Compound; Symmetry; Functional; Remark; Result; experiment
ordered Cs2.5Na0.5As; P63/mmc, hexagonal; r²SCAN+rVV10; -; "energy above the convex hull 29 meV per atom; E_coh per atom 1.84 eV per atom; theoretical density 3.81 g/cm3"; -
TlCeNbO5; C2/c; DFT-r2SCAN; -; "energy above the convex hull 101 meV per atom; E_coh per atom 6.08 eV per atom; theoretical density 5.87 g/cm3; spin-orbit-corrected formation energy per atom -2.725 eV per atom"; -
RbCdClF2; P4mm, tetragonal; DFT-r2SCAN; -; "energy above the convex hull 53 meV per atom; E_coh per atom 3.33 eV per atom; theoretical density 3.98 g/cm3"; -
Rb3Ac3NpSe8; R-3m, rhombohedral; r²SCAN+rVV10; -; "energy above the convex hull 36 meV per atom; E_coh per atom 4.68 eV per atom; theoretical density 5.38 g/cm3; spin-orbit-corrected formation energy per atom -1.969 eV per atom"; -
Rb3K3PuBr8; R-3m, rhombohedral; r²SCAN+U; -; "energy above the convex hull 0.0 meV per atom; theoretical density 3.40 g/cm3"; -
arsenopyrite-type FeAsTe; -; DFT-r2SCAN; -; "energy above the convex hull 0.0 meV per atom; E_coh per atom 3.38 eV per atom; theoretical density 7.98 g/cm3; spin-orbit-corrected formation energy per atom -0.111 eV per atom"; density 7.98 g/cm³ (arsenopyrite type, 298 K, X-ray density)
Rb2TaBr4Cl2; C2/m; r²SCAN+rVV10; -; "energy above the convex hull 11 meV per atom; E_coh per atom 3.72 eV per atom; theoretical density 4.51 g/cm3; spin-orbit-corrected formation energy per atom -1.658 eV per atom"; -
(NH4)2NaVF6; C2/m, monoclinic; r²SCAN+U; -; "energy above the convex hull 0.0 meV per atom; theoretical density 2.50 g/cm3"; -
Cu2Fe3Nb(PO4)6; P1; r²SCAN+U; -; "energy above the convex hull 42 meV per atom; theoretical density 3.62 g/cm3"; -
Eu2GeRuO8; P1, triclinic; DFT-r2SCAN; -; "energy above the convex hull 19 meV per atom; E_coh per atom 5.25 eV per atom; theoretical density 6.67 g/cm3"; -
Tb4Si2O7S3; I41/amd, tetragonal; DFT-r2SCAN; 4f levels left out; "energy above the convex hull 0.0 meV per atom; theoretical density 6.39 g/cm3"; density 6.336 g/cm³ (calculated from X-ray cell)
TlGeVCl6; P312; r²SCAN+U+rVV10; -; "energy above the convex hull 74 meV per atom; theoretical density 3.53 g/cm3; spin-orbit-corrected formation energy per atom -1.163 eV per atom"; -
ramanite-(Rb) (RbB5O6(OH)4·2H2O); -; r²SCAN+rVV10; -; "energy above the convex hull 6 meV per atom; E_coh per atom 5.19 eV per atom; theoretical density 2.03 g/cm3"; -
monoclinic dimagnesium diborate; -; DFT-r2SCAN; -; "energy above the convex hull 0.0 meV per atom; E_coh per atom 6.18 eV per atom; theoretical density 2.91 g/cm3"; density 2.91 g/cm³ (suanite, calculated from X-ray cell)
ScVO2Cl2; Pmm2, orthorhombic; r²SCAN+U+rVV10; -; "energy above the convex hull 28 meV per atom; theoretical density 3.16 g/cm3"; -
Tl3Zn2NiF9; P-3m1, trigonal; r²SCAN+U; -; "energy above the convex hull 1 meV per atom; theoretical density 7.76 g/cm3; spin-orbit-corrected formation energy per atom -2.258 eV per atom"; -
copper silver sulfide (AgCuS); Pnma, orthorhombic; DFT-r2SCAN; -; "energy above the convex hull 17 meV per atom; E_coh per atom 3.42 eV per atom; theoretical density 6.33 g/cm3"; AgCuS (stromeyerite, Cmcm): density 6.26 g/cm³
LaCrPuO6; P-31c, trigonal; DFT-r2SCAN; -; "energy above the convex hull 152 meV per atom; E_coh per atom 6.01 eV per atom; theoretical density 6.92 g/cm3; spin-orbit-corrected formation energy per atom -2.972 eV per atom"; -
Gd2O2(CO3); Cmcm; DFT-r2SCAN; -; "energy above the convex hull 0.0 meV per atom; E_coh per atom 6.72 eV per atom; theoretical density 6.67 g/cm3"; -
C4H7ON; P-1, triclinic; r²SCAN+rVV10; -; "energy above the convex hull 101 meV per atom; E_coh per atom 4.53 eV per atom; theoretical density 1.40 g/cm3"; -
rocksalt common salt; -; DFT-r2SCAN; -; "energy above the convex hull 0.0 meV per atom; E_coh per atom 3.28 eV per atom; theoretical density 2.20 g/cm3"; cohesive energy 3.28 eV per atom, density 2.163 g/cm³ (rocksalt, single crystal)
Ra2YCu2CoO7; Pmmm, orthorhombic; r²SCAN+U; Two compounds that might be among its lowest competing phases, Ra14Y7Cu20O42 (structure by analogy, space group P1, with 83 atoms in its primitive cell) and Ra8Co7O21 (structure by analogy, space group Fdd2, with 72 atoms in its primitive cell), went uncalculated, so the energy above the hull may be too low; energy above the convex hull 38 meV per atom; -
Zn2Mn3O8; C2/m, monoclinic; r²SCAN+U; -; "energy above the convex hull 10 meV per atom; theoretical density 5.29 g/cm3"; Zn2Mn3O8 (ordered spinel): density 5.06 g/cm³ (X-ray density)
Rb3YSc2Te6; C2/m; r²SCAN+rVV10; -; "energy above the convex hull 5 meV per atom; E_coh per atom 4.06 eV per atom; theoretical density 4.79 g/cm3; spin-orbit-corrected formation energy per atom -1.523 eV per atom"; -